{"compound": "garnet-type Ca₃Fe₂Ge₃O₁₂", "method": "r²SCAN+U and HSE06", "maximum polar-mode LO frequency ωLO [1/cm]": 800}
{"compound": "monoclinic InGaZnO₄", "space_group": "#10", "system": "nitrogen–fluorine complex (N_O–Fᵢ), ordered alloy", "method": "HSE06 hybrid DFT", "remark": "N_O–F_i(0) can rearrange into a lower defect; the host may rearrange around N_O–F_i(0); N_O–F_i can rearrange into a lower defect", "net spin magnetic moment ms at defect charge 0 [μ_B]": 0}
{"compound": "interface of Zn₀.₁₈₇₅Mg₀.₈₁₂₅Se₀.₈₁₂₅Te₀.₁₈₇₅ with In₀.₄₃₇₅Al₀.₂₅Ga₀.₃₁₂₅As₀.₂₅P₀.₁₂₅Sb₀.₆₂₅, strained to GaSb (110)", "method": "HSE06+SOC", "remark": "this method failed a lab check: barrier for electrons", "ΔEc (In₀.₄₃₇₅Al₀.₂₅Ga₀.₃₁₂₅As₀.₂₅P₀.₁₂₅Sb₀.₆₂₅ relative to Zn₀.₁₈₇₅Mg₀.₈₁₂₅Se₀.₈₁₂₅Te₀.₁₈₇₅) [eV]": -0.287}
{"compound": "CaInF5", "space_group": "C2/c", "system": "La on Ca's site", "method": "r²SCAN with HSE06 band edges", "no. of unpaired electrons for defect charge +1": 0.00, "no. of unpaired electrons for defect charge 0": 1, "no. of unpaired electrons for defect charge -1": 0.00}